| formula | symmetry | method | result | experiment |
|---|---|---|---|---|
| Y3Ru2Ge3 | Cmcm | r²SCAN | Eliashberg coupling constant λ 0.37; proportion of the total e-ph coupling strength λ carried by the three lowest-lying branches 12 %; superconducting T_c 0.13 K; anisotropic T_c 0.28 K; McMillan superconducting critical temperature 0.15 K; superconducting transition temperature from the Allen–Dynes formula 0.15 K | - |
| Y3PdAl3Si2 | P-62m | r²SCAN | Eliashberg coupling constant λ 0.46; proportion of the total e-ph coupling strength λ carried by the three lowest-lying branches 17 %; superconducting T_c 0.94 K; anisotropic T_c 1.4 K; McMillan superconducting critical temperature 1.1 K; superconducting transition temperature from the Allen–Dynes formula 1.1 K | - |
| Hf3In | Pm-3m | r²SCAN | Eliashberg coupling constant λ 0.38; proportion of the total e-ph coupling strength λ carried by the three lowest-lying branches 37 %; superconducting T_c 0.15 K; anisotropic T_c 0.18 K; McMillan superconducting critical temperature 0.17 K; superconducting transition temperature from the Allen–Dynes formula 0.17 K | - |
| La2PdCuGe4 | Amm2 | r²SCAN | Eliashberg coupling constant λ 0.47; proportion of the total e-ph coupling strength λ carried by the three lowest-lying branches 24 %; superconducting T_c 0.62 K; anisotropic T_c 0.65 K; McMillan superconducting critical temperature 0.71 K; superconducting transition temperature from the Allen–Dynes formula 0.72 K | - |
| Ni2Zn3Ge | Fd-3m | r²SCAN | Eliashberg coupling constant λ 0.33; proportion of the total e-ph coupling strength λ carried by the three lowest-lying branches 9 %; superconducting T_c 0.00 K; anisotropic T_c 0.00 K; renormalized Sommerfeld coefficient γ_0(1 + λ_ep) 5.7 mJ/(K² mol of formula units); N(E_F) for both spins 0.31 per eV per atom | - |
| NdNiSi2 | Cmcm | r²SCAN | Eliashberg coupling constant λ 0.39; proportion of the total e-ph coupling strength λ carried by the three lowest-lying branches 18 %; superconducting T_c without 4f moments 0.31 K; superconducting transition temperature from an anisotropic calculation without 4f moments 0.36 K; McMillan T_c neglecting 4f magnetic moments 0.37 K; superconducting transition temperature from the Allen–Dynes equation without 4f moments 0.37 K | - |
| La9In3N2 | P-3m1 | PBEsol | minority-spin electron-phonon coupling constant λ 0.45; transport e-ph coupling strength of minority-spin electrons 0.43 | - |
| Bi2SbTe | R-3m | PBEsol+SOC | Eliashberg coupling constant λ 0.74; proportion of the total e-ph coupling strength λ carried by the three lowest-lying branches 32 %; superconducting T_c 2.5 K; anisotropic T_c 2.6 K; McMillan superconducting critical temperature 2.7 K; superconducting transition temperature from the Allen–Dynes formula 2.8 K | - |
| YIrSi3 | I4mm | r²SCAN | Eliashberg coupling constant λ 0.41; proportion of the total e-ph coupling strength λ carried by the three lowest-lying branches 26 %; superconducting T_c 0.41 K; anisotropic T_c 0.47 K; McMillan superconducting critical temperature 0.50 K; superconducting transition temperature from the Allen–Dynes formula 0.50 K | - |
| Mo8P5 | Pm | r²SCAN | Eliashberg coupling constant λ 0.60; proportion of the total e-ph coupling strength λ carried by the three lowest-lying branches 30 %; superconducting T_c 3.0 K; anisotropic T_c 3.7 K; McMillan superconducting critical temperature 3.4 K; superconducting transition temperature from the Allen–Dynes formula 3.5 K | superconducting temperature = 5.8 K |
| Er2Mg3Ru | P4/mmm | r²SCAN | Eliashberg coupling constant λ 0.22; proportion of the total e-ph coupling strength λ carried by the three lowest-lying branches 21 %; superconducting T_c without 4f moments 0.00 K; superconducting transition temperature from an anisotropic calculation without 4f moments 0.00 K; renormalized Sommerfeld coefficient γ_0(1 + λ_ep) 7.0 mJ/(K² mol of formula units); N(E_F) for both spins 0.40 per eV per atom | - |
| La2Pd2In | P4/mbm | r²SCAN | Eliashberg coupling constant λ 0.59; proportion of the total e-ph coupling strength λ carried by the three lowest-lying branches 19 %; superconducting T_c 1.4 K; anisotropic T_c 1.5 K; McMillan superconducting critical temperature 1.6 K; superconducting transition temperature from the Allen–Dynes formula 1.6 K | - |